Crystal  Space group  observed  Theory  Remark  Result
Ag3BO3  R-3c  -  DFT (r2SCAN)  -  formation energy relative to the convex hull 0.0 meV per atom; cohesive energy 4.36 eV per atom; crystal density 6.66 g cm⁻³
FrCuCl3  C2/c  -  r2SCAN+rVV10  -  formation energy relative to the convex hull 0.0 meV per atom; crystal density 4.79 g cm⁻³; ΔH_f (incl. SOC) -1.450 eV per atom
ZrMnSrN3  P21/m  -  DFT (r2SCAN)  -  formation energy relative to the convex hull 86 meV per atom; cohesive energy 5.34 eV per atom; crystal density 4.95 g cm⁻³
benzene I (C6H6)  -  -  r2SCAN+rVV10  -  formation energy relative to the convex hull 139 meV per atom; cohesive energy 5.04 eV per atom; crystal density 1.17 g cm⁻³
CuHoCaSe3  Cmcm  -  DFT (r2SCAN)  4f levels left out  formation energy relative to the convex hull 0.0 meV per atom; crystal density 6.08 g cm⁻³
RaCuScS3  Cmcm  -  DFT (r2SCAN)  -  formation energy relative to the convex hull 0.0 meV per atom; cohesive energy 4.89 eV per atom; crystal density 5.37 g cm⁻³; ΔH_f (incl. SOC) -1.844 eV per atom
GaSr2CsO4  Cmcm  -  DFT (r2SCAN)  -  formation energy relative to the convex hull 43 meV per atom; cohesive energy 4.75 eV per atom; crystal density 5.13 g cm⁻³
RuKRbF6  P312  -  DFT (r2SCAN)  -  formation energy relative to the convex hull 55 meV per atom; cohesive energy 4.01 eV per atom; crystal density 3.11 g cm⁻³
ZnVSi2O6  C2/c  -  r2SCAN+U  -  formation energy relative to the convex hull 39 meV per atom; crystal density 3.99 g cm⁻³
orthorhombic CaVO3  Pnma  density 4.291 g/cm³ (perovskite type, X-ray cell volume)  r2SCAN+U  -  formation energy relative to the convex hull 0.0 meV per atom; crystal density 4.29 g cm⁻³
H10B2N2  Pc  -  r2SCAN+rVV10  -  formation energy relative to the convex hull 50 meV per atom; cohesive energy 3.61 eV per atom; crystal density 0.98 g cm⁻³
MgCe2Ge2  P4/mbm  -  DFT (r2SCAN)  One compound that might be among its lowest competing phases, Ce4MgGe4 (structure by analogy, space group Pnma, with 36 atoms in its primitive cell), went uncalculated, so the energy above the hull may be too low  formation energy relative to the convex hull 0.0 meV per atom
orthorhombic perovskite NiNaF3  -  -  r2SCAN+U  -  formation energy relative to the convex hull 0.0 meV per atom; crystal density 4.08 g cm⁻³
C10H18Cl4N4O2W  C2/c  -  r2SCAN+rVV10  -  formation energy relative to the convex hull 307 meV per atom; cohesive energy 4.35 eV per atom; crystal density 2.12 g cm⁻³; ΔH_f (incl. SOC) -0.308 eV per atom
C4H16Mo4N2O14  P-1  -  r2SCAN+U+rVV10  -  formation energy relative to the convex hull 151 meV per atom; crystal density 2.98 g cm⁻³
CsBa2NpI8  P2/m  -  r2SCAN+U  -  formation energy relative to the convex hull 73 meV per atom; crystal density 4.23 g cm⁻³
Sr2Bi2O2Se3  C2/m  -  DFT (r2SCAN)  -  formation energy relative to the convex hull 0.0 meV per atom; cohesive energy 4.07 eV per atom; crystal density 6.42 g cm⁻³; ΔH_f (incl. SOC) -1.621 eV per atom
CsUTaO6  Imma  -  DFT (r2SCAN)  -  formation energy relative to the convex hull 0.0 meV per atom; cohesive energy 6.55 eV per atom; crystal density 6.83 g cm⁻³; ΔH_f (incl. SOC) -3.122 eV per atom
TmCaNaF6  P3  -  DFT (r2SCAN)  4f levels left out  formation energy relative to the convex hull 0.0 meV per atom; crystal density 5.42 g cm⁻³
double perovskite IrSm2NaO6  -  -  DFT (r2SCAN)  4f levels left out  formation energy relative to the convex hull 5 meV per atom; crystal density 8.06 g cm⁻³; total magnetic moment μ_tot excluding 4f electrons 0.00 μB per formula unit; ΔH_f (incl. SOC) -2.496 eV per atom
GdCu3(OH)6Cl3  P-3m1  -  DFT (r2SCAN)  -  formation energy relative to the convex hull 0.0 meV per atom; cohesive energy 4.01 eV per atom; crystal density 4.11 g cm⁻³
Tl2CuInF6  Fm-3m  -  DFT (r2SCAN)  -  formation energy relative to the convex hull 75 meV per atom; cohesive energy 3.70 eV per atom; crystal density 7.41 g cm⁻³; ΔH_f (incl. SOC) -2.091 eV per atom
ordered Cs0.5K2.5OI  Cmmm  -  r2SCAN+rVV10  -  formation energy relative to the convex hull 25 meV per atom; cohesive energy 2.83 eV per atom; crystal density 3.32 g cm⁻³; ΔH_f (incl. SOC) -1.421 eV per atom
HgLiSBr  Pmma  -  r2SCAN+rVV10  -  formation energy relative to the convex hull 38 meV per atom; cohesive energy 2.68 eV per atom; crystal density 5.23 g cm⁻³; ΔH_f (incl. SOC) -0.953 eV per atom